Simulation summary

We ran MACE-MPA-0 (machine-learned potential) on O2SZn3 (Cmc21) and found that its cell volume V is 347.3 Å³, its number of atoms in the cell is 24 and its volume per atom is 14.47 Å³.

We ran r²SCAN+rVV10 on titanium(IV) sulfide (TiS2) (R-3m) and found that its unit cell volume (hexagonal axes) is 353.0 Å³ and its number of atoms in the cell is 18.